Formula, Space group, Method, Result
Zn2Sn2NAs3, P1, DFT-PBEsol, unit cell volume 171.8 Å³; number of formula units Z 1
CaMgO₂, "Pmmn, No. 59", DFT-r2SCAN, unit cell volume (8 atoms) 92.64 Å³
RuCo₂Cu, "I-4m2, No. 119", DFT-r2SCAN, unit cell volume (Z = 2) 96.66 Å³
GdRh, "Pm-3m, No. 221", RPBE, unit cell volume 42.76 Å³; number of atoms in the cell 2
body-centered cubic Mo, -, DFT-r2SCAN, unit cell volume 31.41 Å³; number of atoms in the cell 2; volume per atom 15.71 Å³
Eu2SbI, R-3m, DFT-r2SCAN, unit cell volume (hexagonal axes) 449.0 Å³; number of atoms in the cell 12
Sn₂ZrO₄, "P4₂/mbc, No. 135", DFT-HSE06, unit cell volume 489.1 Å³; number of formula units Z 4
InGa3N4, R3m, SevenNet-0 (machine-learned potential), unit cell volume (hexagonal axes) 306.5 Å³; number of formula units Z 3